PBEsol+DMFT predicts that orthorhombic TiTaNi2Al2Si2 (Pmm2) has an electronic heat capacity coefficient of 20.208 mJ/(mol K²).
PBEsol+DMFT gives rhombohedral Mg2NiGaO6 (R3) (+0.5% biaxial strain in the (0001) plane) an electronic heat capacity coefficient of 8.17 mJ/(mol K²).